Calculations on monoclinic MnNpO$_6$Sr$_2$ (space group P2$_1$/c) with HSE06 yield a calculated minimum direct band gap of 2.33 eV.